DFT results

Q: What does r2SCAN+rVV10 give for melt-quenched amorphous Zr<sub>0.39</sub>Te<sub>0.61</sub>O<sub>2</sub> (remark: a learned potential made the glass)?
A: The mean Born charge of O is -2.24 e, the mean Born charge of Te is 4.04 e and the mean Born charge of Zr is 5.21 e.

Q: What does r2SCAN+rVV10 give for melt-quenched amorphous hafnium silicon oxynitride (Si/(Hf+Si) = 0.21, N/(N+O) = 0.07) (remark: a learned potential made the glass)?
A: The mean Born charge of Hf is 4.86 e, the mean Born charge of N is -2.85 e, the mean Born charge of O is -2.34 e and the mean Born charge of Si is 3.53 e.

Q: What does r2SCAN+rVV10 give for melt-quenched amorphous La<sub>0.41</sub>Al<sub>0.28</sub>Hf<sub>0.17</sub>Si<sub>0.14</sub>O<sub>1.655</sub> (remark: a learned potential made the glass)?
A: The mean Born charge of Al is 2.75 e, the mean Born charge of Hf is 4.65 e, the mean Born charge of La is 4.06 e, the mean Born charge of O is -2.23 e and the mean Born charge of Si is 3.21 e.

Task: estimate the r2SCAN+rVV10 result for amorphous Al56Si30La14 oxide (remark: a learned potential made the glass).
Answer: mean Born charge of Al 2.77 e, mean Born charge of La 3.93 e, mean Born charge of O -1.85 e and mean Born charge of Si 3.18 e

Q: What does r2SCAN+rVV10 give for melt-quenched amorphous Nb<sub>0.55</sub>Si<sub>0.45</sub>O<sub>2.275</sub> (remark: a learned potential made the glass; the cells have voids)?
A: The mean Born charge of Nb is 5.48 e, the mean Born charge of O is -2.08 e and the mean Born charge of Si is 3.79 e.